DFT results

hexagonal Ta2OsAl3 intermetallic (space group P6_3/mmc) | GGA-PBEsol | B0 202 GPa